Simulation summary

We ran HSE06 on Ca(H2SO4)2(HSO4)2 in P-1, #2 and found that its computed band gap is 8.08 eV.
When Y3IrPd2Al3 in P-62m is calculated with HSE06, the computed band gap is 0.00 eV.
We ran HSE06 on NbCo4Pt in F-43m (+3% biaxial strain in the (001) plane, other dimensions held) and found that its computed band gap is 0.00 eV.
When Ta4Cr3 in P6/mmm, #191 (under uniaxial strain of +2.4% in the [0001] direction) is calculated with HSE06, the computed band gap is 0.00 eV.
We ran rVV10 on BiAsS3 in R3m (on the lattice of BiAsSe3) and found that its computed band gap is 0.46 eV.
We ran r²SCAN on Nb5W4Rh in P4/mmm and found that its computed band gap is 0.00 eV.
When the (100) Ti2TaNbN4 surface in I4/mmm, #139 (4.3 Å thick film) is calculated with HSEsol, the computed band gap is 0.00 eV.
When C7H6O3S in P21/c, #14 is calculated with HSE06, the computed band gap is 3.40 eV.